Computed values

formula  space group  method  remark  result
CdSn2As2  R-3m  LDA  -  unit cell volume (hexagonal axes, Z = 3) 350.8 Å³; volume per atom 23.39 Å³
orthorhombic GeS  Pnma  LDA  doubtful: it relaxed to a cell whose proportions differ from the given one's by over 8%  unit cell volume 151.8 Å³; number of atoms in the cell 8